Simulation summary

crystal  space group  functional  atomic volume [A^3/atom]
La2MgHfO6  P21/c  r2SCAN meta-GGA  13.2
BeAlWN3  #156  r2SCAN meta-GGA  9.3